When Ga4Al3P3As4 (Imm2) is calculated with DFT (r2SCAN), the unit cell volume (28 atoms) is 608.3 Å³.
We ran DFT (r2SCAN) on ThCr2Si2-type BaPd2As2 (I4/mmm) and found that its volume of the conventional unit cell is 212.8 Å³ and its number of atoms in the cell is 10.
We ran r2SCAN+rVV10 on W$_{2}$ScCsO$_{8}$ (P$\bar{3}$m1, trigonal) and found that its unit cell volume (12 atoms) is 232.7 Å³.
When Ni3Pd5 (P4/mmm) is calculated with DFT (r2SCAN), the unit cell volume is 107.7 Å³ and the number of formula units Z is 1.
We ran r2SCAN+D3(BJ) on AuLaO$_{3}$ (R$\bar{3}$c, rhombohedral) and found that its cell volume V (hexagonal axes) is 412.6 Å³, its number of formula units Z is 6 and its volume per atom is 13.75 Å³.
When SnSc$_{2}$ (P6$_{3}$/mmc, hexagonal) is calculated with HISS, the cell volume (6 atoms) is 134.7 Å³.
When SnZnS$_{3}$ (R3m, rhombohedral) is calculated with r2SCAN+rVV10, the unit-cell volume (hexagonal axes) is 323.4 Å³ and the number of formula units Z is 3.
When Cu2MgSnSe4 (I-42m) is calculated with hybrid DFT (HSE06), the volume of the conventional unit cell is 388.5 Å³ and the number of atoms in the cell is 16.
We ran r2SCAN+rVV10 on BiSnIn (P6$_{3}$/mmc, hexagonal) and found that its unit cell volume is 171.7 Å³, its number of atoms in the cell is 6 and its volume per atom is 28.62 Å³.
When Ti$_{2}$CN (C2/m, monoclinic) is calculated with GFN1-xTB (tight binding), the volume of the unit cell is 152.5 Å³, the number of atoms in the cell is 16 and the volume per atom is 9.533 Å³.
We ran DFT (r2SCAN) on GaLuO$_{3}$ (Pnma, orthorhombic) and found that its conventional cell volume is 237.0 Å³ and its number of formula units Z is 4.
When AlZnPS (R3m, rhombohedral) is calculated with DFT-PBEsol, the volume of the unit cell (hexagonal axes, 12 atoms) is 237.8 Å³ and the volume per atom is 19.82 Å³.
We ran DFT (r2SCAN) on Al$_{3}$PtLi$_{2}$O$_{6}$ (R$\bar{3}$m, rhombohedral) and found that its unit-cell volume (hexagonal axes, 36 atoms) is 316.4 Å³.
We ran EAM (force field) on Ni$_{2}$Co$_{3}$Fe (P3m1, trigonal) and found that its unit-cell volume (Z = 1) is 66.65 Å³.
We ran DFT (r2SCAN) on α-PtTi and found that its unit cell volume (Z = 2) is 61.66 Å³.
We ran DFT (r2SCAN) on GaIn$_{2}$Sc$_{2}$N$_{5}$ (Cm, monoclinic) and found that its unit cell volume is 230.3 Å³, its number of formula units Z is 2 and its volume per atom is 11.51 Å³.